DFT results

Task: estimate the DFT-PBEsol result for BaAuZnGa₂ (I-4m2).
Answer: cell volume (10 atoms) 217.4 Å³

Q: What does mBEEF give for lanthanum monosilicate (I4₁/amd)?
A: The cell volume (Z = 4) is 541.7 Å³.

Task: estimate the DFT-HSE06 result for SrGaTaO₅ (C2/c).
Answer: cell volume (Z = 4) 438.6 Å³

Task: estimate the DFT-r2SCAN result for tungsten(V) oxide (P-1).
Answer: cell volume (Z = 2) 162.7 Å³

Task: estimate the DFT-r2SCAN result for Mg₃TeS₂ (Pnma).
Answer: cell volume (Z = 4) 645.4 Å³ and volume per atom 26.89 Å³

Q: What does DFT-PBEsol give for Ca₃SSe₂ (P-3m1)?
A: The cell volume is 145.5 Å³, the number of formula units Z is 1 and the volume per atom is 24.25 Å³.

Task: estimate the BLYP result for B1 lanthanum mononitride.
Answer: cell volume 155.5 Å³ and number of formula units Z 4

Task: estimate the DFT-PBE result for Ni4AgCuSn2 (P4/mmm).
Answer: cell volume (Z = 1) 113.3 Å³